compound; symmetry; case; functional; remark; result; measured
BaCa5Te6; C2/m; Ca_i; r2SCAN+rVV10 with HSE06 band edges; further charges may be stable; "transition level above valence band (+2/+1) 2.12 eV; transition level below conduction band (+2/+1) 0.14 eV; transition level below conduction band (+1/0) 0.04 eV"; -
CdZn3Te4; P-43m; Co_Zn; r2SCAN+rVV10 with HSE06 band edges; -; "transition level above valence band (0/-1) 1.38 eV; transition level below conduction band (0/-1) 0.66 eV"; -
hexagonal GaTe; P63/mmc; Ga vacancy; r2SCAN+rVV10 with HSE06 band edges; further charges may be stable; "transition level above valence band (0/-1) 0.04 eV; transition level below conduction band (0/-1) 0.86 eV"; -
SiSeS; C2/m; F on S's site; r2SCAN+rVV10 with HSE06 band edges; -; "transition level above valence band (+1/0) 1.15 eV; transition level below conduction band (+1/0) 2.00 eV; transition level above valence band (0/-1) 2.09 eV; transition level below conduction band (0/-1) 1.05 eV"; -
Mg2Cd2Te3Se; C2; V_Cd; r2SCAN+rVV10 with HSE06 band edges; further charges may be stable; "transition level above valence band (-1/-2) 1.27 eV; transition level below conduction band (-1/-2) 1.06 eV"; -
Ag2CdSiTeSe3; Cm; P_Si; r2SCAN+rVV10 with HSE06 band edges; further charges may be stable; "transition level above valence band (+1/-1) 0.85 eV; transition level below conduction band (+1/-1) 0.36 eV"; -
orthorhombic Ba2SiO4; Pnma; Al on Si's site; r2SCAN with HSE06 band edges; further charges may be stable; "transition level above valence band (0/-1) 1.11 eV; transition level below conduction band (0/-1) 5.31 eV"; -
NdGa3(BO3)4; R32; H_i; DFT-HSE06; 4f levels left out; "transition level above valence band (+1/-1) 4.25 eV; transition level below conduction band (+1/-1) 2.39 eV"; -
Ba3Sc4O9; R-3m; V_O, 18h site at (0.16, 0.84, 0.78); DFT-HSE06; further charges may be stable; "transition level above valence band (+2/+1) 3.34 eV; transition level below conduction band (+2/+1) 1.61 eV; transition level above valence band (+1/0) 3.90 eV; transition level below conduction band (+1/0) 1.06 eV"; -
zinc-blende GaAs; F-43m; As on Ga's site next to O on As's site; DFT-HSE06; -; "transition level above valence band (+1/-1) 1.24 eV; transition level below conduction band (+1/-1) 0.11 eV"; -
SiC; P3m1; Al_C, Wyckoff 1c, x = 2/3, y = 1/3, z = 0.95; DFT-HSE06; further charges may be stable; "transition level above valence band (0/-1) 1.87 eV; transition level below conduction band (0/-1) 0.77 eV"; "SiC (4H, P63mc): defect level above the valence band = 191 meV (for Al, acceptor, photoluminescence); SiC (6H, P63mc): defect level above the valence band = 239 meV, or 0.239 eV (for Al, shallow acceptor)"
YTa3O9; P21/m; O vacancy, site 2e at 0.1 0.25 0.98; DFT-HSE06; "further charges may be stable; By its imaginary polar vibration the perfect crystal would distort at 0 K, and these numbers are for the undistorted form"; "transition level above valence band (+2/+1) 4.88 eV; transition level below conduction band (+2/+1) 0.01 eV"; -
AgCuCdGeSe4; I-4; In_Cd; r2SCAN+rVV10 with HSE06 band edges; -; "transition level above valence band (+1/0) 0.81 eV; transition level below conduction band (+1/0) 0.01 eV"; -
Pb2ZrTiO6; R3m; Fe_i; r2SCAN with HSE06 band edges; further charges may be stable; "transition level above valence band (+4/+3) 1.29 eV; transition level below conduction band (+4/+3) 2.59 eV; transition level above valence band (+3/+2) 2.05 eV; transition level below conduction band (+3/+2) 1.83 eV; transition level above valence band (+2/+1) 2.70 eV; transition level below conduction band (+2/+1) 1.18 eV"; -
stibnite Sb2S3; -; Sb_i; r2SCAN+rVV10 with HSE06 band edges; -; "transition level above valence band (+3/+1) 0.91 eV; transition level below conduction band (+3/+1) 0.92 eV; transition level above valence band (+1/-1) 1.30 eV; transition level below conduction band (+1/-1) 0.52 eV"; -
melt-quenched amorphous Al25Hf12.5O62.5 (at.%); -; N_i, avg. over sites; DFT-HSE06; "this method failed its lab check; a learned potential made the glass"; "transition level above valence band (-2/-3) 2.86 eV; transition level below conduction band (-2/-3) 2.87 eV; transition level above valence band (+1/-1) 2.17 eV; transition level below conduction band (+1/-1) 3.56 eV; transition level above valence band (-1/-3) 3.23 eV; transition level below conduction band (-1/-3) 2.50 eV"; -
MoO3; P63/m; Ta on Mo's site; r2SCAN with HSE06 band edges; -; "transition level above valence band (+2/+1) 1.24 eV; transition level below conduction band (+2/+1) 3.08 eV; transition level above valence band (+1/0) 1.68 eV; transition level below conduction band (+1/0) 2.64 eV; transition level above valence band (0/-1) 1.96 eV; transition level below conduction band (0/-1) 2.37 eV"; -
CuScHfS4; Imma; N_S, 8h site at (0, 0.01, 0.25); DD-RSH-CAM; -; "transition level above valence band (0/-1) 0.01 eV; transition level below conduction band (0/-1) 1.18 eV"; -
monoclinic Ga2O3; -; Ge_Ga-Ti_Ga associate; DFT-r2SCAN; -; transition level above valence band (+2/+1) 2.66 eV; -
bixbyite In2O3; Ia-3; C on O's site next to Sn on In's site; PBE0; "C_O–Sn_In(+7) has rearranged away from the named sites; C_O–Sn_In(+7) may not be converged; C_O–Sn_In(+5) may not be converged"; transition level above valence band (+7/+5) 0.92 eV; -
BaBiBS4; C2/m; La_Ba; DFT-HSE06; -; "transition level above valence band (+2/+1) 0.55 eV; transition level below conduction band (+2/+1) 2.23 eV"; -
MgO; -; V_Mg-H_i associate; PBE0; -; "transition level above valence band (+1/0) 0.60 eV; transition level above valence band (0/-1) 1.09 eV; transition level above valence band (-1/-3) 6.90 eV"; -
sphalerite (ZnS); -; C_S; DFT-HSE06; -; "transition level above valence band (+2/+1) 0.43 eV; transition level below conduction band (+2/+1) 2.94 eV; transition level above valence band (+1/0) 0.72 eV; transition level below conduction band (+1/0) 2.65 eV; transition level above valence band (0/-1) 1.00 eV; transition level below conduction band (0/-1) 2.37 eV"; -
monoclinic HfO2; P21/c; Al on Hf's site next to In on Hf's site; DFT-HSE06; the host may rearrange around Al_Hf–In_Hf(0); "transition level above valence band (0/-2) 1.57 eV; transition level below conduction band (0/-2) 4.12 eV"; -